Computed values

Compound  Space group  Theory  Remark  Energy of mixing from Ba2TiSnO6 and Sr2TiSnO6 in the Fm-3m structure [meV/atom]
BaO6SnSrTi  F-43m, cubic  AM05+U  doubtful: the cell and its end members may not have kept one structure  3.700